r2SCAN+U gives TlCoF₅ [C2/c, No. 15] a net magnetic moment of 0.00 μB/formula unit.
LDA predicts that MgCdCr₄Se₈ [F-43m, No. 216] has a total magnetic moment of 12.00 μB per formula unit.